DFT results

Formula & Symmetry & System & Functional & Remark & Result \\
\hline
SrP & P$\bar{6}$2m & - & r2SCAN+rVV10 & - & ab-plane hole mass 0.90 mₑ; c-axis hole effective mass 0.44 mₑ \\
Ca$_{2}$Rh$_{3}$Al & R$\bar{3}$m & - & DFT (r2SCAN) & - & real part of the dielectric function at 633 nm -5.9; imaginary relative permittivity (2nk) at 633 nm 21 \\
AlSiAsSe & P3m1 & - & r2SCAN+rVV10 shifted to the HSE06 gap & - & refractive index at 589 nm (E ⊥ c) 3.18; n (E ∥ c, λ = 589 nm) 2.90 \\
Ca$_{3}$Au$_{3}$Zn$_{8}$ & Immm & - & DFT (r2SCAN) & - & number of 5d electrons per gold atom in filled states 9.8; centroid of the occupied Au 5d PDOS (E$_{F}$ = 0) -4.91 eV; number of 3d electrons per zinc atom in filled states 10; centroid of the occupied Zn 3d PDOS (E$_{F}$ = 0) -7.55 eV \\
W$_{2}$TaVC$_{2}$ & Cm & - & MS-PBEl & - & enthalpy of formation -0.2 eV per atom \\
Y$_{2}$Ir$_{3}$GaSi$_{4}$ & P$\bar{4}$m2 & - & DFT (r2SCAN) & - & ε″ (interband, 3 eV) 11; ε″ (interband, 5 eV) 8.4 \\
Hf2SiGe & Pmc21 & - & DFT-PBEsol & - & volume per atom 17 Å^3/atom \\
Ir2AuSi4 & R-3m & - & DFT (r2SCAN) & - & N(E$_{F}$) 0.34 per eV per atom \\
a-Nb$_{28.57}$O$_{71.43}$ (at.%) & - & lead incorporated on the niobium site (Pb$_{\mathrm{Nb}}$), mean over sites & hybrid DFT (HSE06) & this method failed its lab check; a learned potential made the glass & effective correlation energy U_eff at q = -2 -0.81 eV \\
Si$_{2}$SO$_{3}$ & P1 & P1 order with 42% unlike pairs & DFT (r2SCAN) & - & energy relative to the C2 ordering with 54% unlike pairs 11.58 meV atom⁻¹ \\
CuMnO3 & P-1 & - & r2SCAN+U & - & calculated change in the smallest direct energy gap per unit volumetric strain 2.03 eV; relative change in magnetic moment per unit volumetric strain, (dM/M)/(dV/V) 0.42; bulk modulus 166 GPa \\
HgRh$_{2}$Se$_{4}$ & Fd$\bar{3}$m & vacancy on the mercury sublattice (V$_{\mathrm{Hg}}$) & r2SCAN with HSE06 band edges & further charges may be stable & unpaired-electron count n$_{unp}$ at a net charge of -1 1; unpaired-electron count n$_{unp}$ at a net charge of -2 0.00 \\